{"compound": "PtIrSi", "space_group": "P4/nmm", "method": "GGA-PBEsol", "density of states within about 0.2 eV of the Fermi level [states/eV per atom]": 0.492, "elastic constant C11 [GPa]": 285.6, "elastic constant C12 [GPa]": 180.2, "elastic constant C13 [GPa]": 197.9, "elastic constant C33 [GPa]": 358.8, "elastic constant C44 [GPa]": -1.89}
{"compound": "tetragonal Pb4SnTe5", "space_group": "I4/mmm", "system": "(100) face, 9.1 Å film", "method": "r²SCAN+rVV10", "surface energy [J/m²]": 0.40}
{"compound": "CaNbO3", "space_group": "P-1", "method": "r²SCAN", "energy above hull [meV/atom]": 98, "cohesive energy [eV/atom]": 6.43, "density [g/cm³]": 4.61}
{"compound": "Ba3TaNb4O15", "space_group": "P4/mbm", "method": "r²SCAN", "resistivity times mean free path along worst axis [×10⁻¹⁶ Ω m²]": 292}